Simulation summary

GaBN2 (Aem2) by rev-vdW-DF2 -> volume of the conventional unit cell 174.4 Å³, number of formula units Z 4, volume per atom 10.90 Å³
RuNiGe2 (P2_1) by SevenNet-l3i5 (machine-learned potential) -> unit-cell volume (Z = 2) 111.7 Å³